Computed values

We ran r2SCAN meta-GGA on C15 YFe2 in Fd-3m and found that its absorption of a small sphere in water (400 to 700 nm) is 16 μm²/μm³ and its absorption of a small sphere in water (700 to 1350 nm) is 4.6 μm²/μm³.
When NaCaRhH6 in F-43m is calculated with r2SCAN meta-GGA, the electron density of states mass is 1.1 m_e, the effective density of conduction states at 300 K is 2.8e+19 per cm³, the distance to the next conduction band is 2.86 eV, the hole mass is 8.7 m_e, the hole density of states mass is 35 m_e and the effective density of valence states at 300 K is 5.2e+21 per cm³.
When Sc6PS4 in Cmcm, orthorhombic is calculated with r2SCAN meta-GGA, the reflectance (450 nm) is 32 %, the reflectance (550 nm) is 48 %, the reflectance (633 nm) is 55 % and the reflectance (650 nm) is 55 %.
When Ca4LaO(BO3)3 in Cm is calculated with revPBE+D3, the isotropic shear modulus is 38.1 GPa, the isotropic Young's modulus is 101 GPa, the isotropic Poisson's ratio is 0.323, the elastic constant C11 is 148 GPa, the elastic constant C12 is 62.7 GPa and the elastic constant C13 is 79.2 GPa.
We ran GGA-PBEsol on the lithium sodium niobium oxide LiNaNb2O6 in Pmm2, orthorhombic and found that its lowest optical phonon at the zone centre (negative if imaginary) is 78.27 cm⁻¹, its mean electronic relative permittivity is 5.011 and its long-wavelength refractive index (mean over directions) is 2.239.
When AuS (gold monosulfide) in Fm-3m, cubic is calculated with HSE06+D3(BJ), the density of states within about 0.2 eV of the Fermi level is 0.360 states/eV per atom and the mean Fermi velocity is 12.04 10⁵ m/s.
We ran r2SCAN meta-GGA on intermetallic CoPd2 in I4/mmm, tetragonal (remark: metallic, and in good metals electrons carry most of the heat) and found that its electronic thermal conductivity by Wiedemann Franz at 300 K (PBEsol) is 240 W/(m K), its bulk over shear modulus is 2.51, its longitudinal sound speed is 4.98 km/s, its transverse sound speed is 2.54 km/s, its mean sound speed is 2.85 km/s, its Debye temperature is 353 K and its minimum lattice thermal conductivity is 0.97 W/(m K).
We ran r2SCAN+rVV10 on the francium lead bismuth chloride FrPbBiCl6 in P312, trigonal and found that its hole mass (along c) is 10 m_e.